Calculated properties

compound; space group; case; theory; result
BSe (boron monoselenide); -; two-dimensional (2D) nanosheet, bilayer, parallel stacking, Se over B; HISS; theoretical smallest direct gap 4.489 eV
RbNa4Ag3F12; Im-3; -; r²SCAN; formation energy -2.2 eV per atom